Crystal; Space group; Case; Method; Remark; Result; experiment
Nb4Ge2BC; P312, trigonal; -; r²SCAN; -; density of electronic states g(E) within roughly 0.4 eV on either side of the Fermi level 0.397 states/eV per atom; -
AgPt4La; F-43m, cubic; In dopant on an Ag site, 1 out of 8; HSE06; -; density of electronic states g(E) within roughly 0.4 eV on either side of the Fermi level 0.386 states/eV per atom; -
HgZn2Ge3As6; C2, monoclinic; -; WC; -; density of electronic states g(E) within roughly 0.4 eV on either side of the Fermi level 0.148 states/eV per atom; -
Bi4SiS4; Cc, monoclinic; -; GGA-PBEsol; -; density of electronic states g(E) within roughly 0.4 eV on either side of the Fermi level 0.373 states/eV per atom; -
PtMn3; P-4m2, tetragonal; +4.5% biaxial strain parallel to (100); LDA; -; "density of electronic states g(E) within roughly 0.4 eV on either side of the Fermi level 1.151 states/eV per atom; largest on-site spin moment 2.539 μB"; unstrained PtMn3 (Cu3Au type, Pm-3m): ordered moment 3 μB (for Mn, 77 K, atomically ordered)
Mo2W3Ta3; Amm2, orthorhombic; Ti dopant on a Ta site (next to 2 Mo, 2 Ta and 4 W), 1 out of 12; GGA-PBEsol; -; density of electronic states g(E) within roughly 0.4 eV on either side of the Fermi level 0.627 states/eV per atom; -
RuCs2BrCl5; I4mm, tetragonal; -; GGA-PBEsol; -; "density of electronic states g(E) within roughly 0.4 eV on either side of the Fermi level 0.458 states/eV per atom; spin polarisation near the Fermi level -91.79 %; Voigt–Reuss–Hill shear modulus 6.17 GPa; Young's modulus (Voigt–Reuss–Hill average) 15.76 GPa; maximum phonon frequency at Γ (simulation cell) 322.6 cm-1; largest on-site spin moment 1.306 μB"; -
C4N5Se3; P-1, triclinic; -; optPBE-vdW; -; density of electronic states g(E) within roughly 0.4 eV on either side of the Fermi level 0.200 states/eV per atom; -
Zr3Ti5Au2Ag2; Imm2; -; GGA-PBEsol; -; "density of electronic states g(E) within roughly 0.4 eV on either side of the Fermi level 0.802 states/eV per atom; E_mix (ref. Zr4AuAg and Ti4AuAg, both P4/mmm) 29.31 meV/atom"; -
NbHf2TiO8; Cm, monoclinic; +2.4% [001] uniaxial strain; LDA; doubtful: the average over energy may be far from the value at the Fermi level itself, and can even change the other way; density of electronic states g(E) within roughly 0.4 eV on either side of the Fermi level 0.552 states/eV per atom; -
RhTaZr2; P4/mmm, tetragonal; W dopant on a Ta site, 1 out of 8; rev-vdW-DF2; -; density of electronic states g(E) within roughly 0.4 eV on either side of the Fermi level 0.856 states/eV per atom; -
Ge6Si5C; Pmm2, orthorhombic; -; GGA-PBEsol; -; density of electronic states g(E) within roughly 0.4 eV on either side of the Fermi level 0.108 states/eV per atom; -
Al5PdY; P4/mmm, tetragonal; neutral H at an interstitial site, supercell size: 28 atoms; HSE06; -; density of electronic states g(E) within roughly 0.4 eV on either side of the Fermi level 0.234 states/eV per atom; -
Ir3Si; I4/mcm; Sn substituting for Ir (12-fold site), 1 in 24; r2SCAN+SOC; -; density of electronic states g(E) within roughly 0.4 eV on either side of the Fermi level 0.486 states/eV per atom; -
Pd8Pt2NbTa; C2/m, monoclinic; +4.5% [100] uniaxial strain; HSE06; -; "density of electronic states g(E) within roughly 0.4 eV on either side of the Fermi level 0.413 states/eV per atom; E_strain 16.14 meV/atom; uniaxial tensile stress (negative in compression) 7.599 GPa"; -
Al4CuCo2Ru; R-3m, rhombohedral; neutral Al vacancy (next to 4 Co, 3 Cu and 1 Ru), supercell size: 32 atoms; r²SCAN; -; density of electronic states g(E) within roughly 0.4 eV on either side of the Fermi level 0.500 states/eV per atom; -